compound, symmetry, theory, result
ZrV2O6F2, C2/m, r2SCAN+rVV10, unit cell volume 312.4 Å³; number of formula units Z 2
Au4In, Imma, hybrid DFT (HSE06), unit cell volume 370.4 Å³; number of atoms in the cell 20
TaNb2O6, P4_2/mnm, hybrid DFT (HSE06), unit cell volume 213.1 Å³; number of formula units Z 2
beta-PtAl, -, MEAM (force field), volume of the conventional unit cell (2 atoms) 28.05 Å³
LiYPtSn, F-43m, DFT-PBEsol, cell volume (Z = 4) 294.0 Å³; volume per atom 18.37 Å³
Ta8B11, Cmcm, DFT (r2SCAN), volume of the conventional unit cell (Z = 4) 776.0 Å³
La3SbBi2, P-3m1, r2SCAN+SOC, conventional cell volume (6 atoms) 217.3 Å³
NaAuO2, C2/m, PET-OMat-S (machine-learned potential), conventional cell volume 113.0 Å³; number of formula units Z 2
HfZrPt2S6Se2, Cm, HSE06+D3(BJ), cell volume 482.4 Å³; number of formula units Z 2
CdMg7S5Se3, P3m1, SevenNet-0 (machine-learned potential), unit cell volume 399.1 Å³; number of atoms in the cell 16
Pt6SiGe, Cm, DFT (r2SCAN), volume of the unit cell 242.8 Å³; number of atoms in the cell 16; volume per atom 15.18 Å³
Rb2TcI6, I4/m, r2SCAN+rVV10, cell volume V 710.5 Å³; number of atoms in the cell 18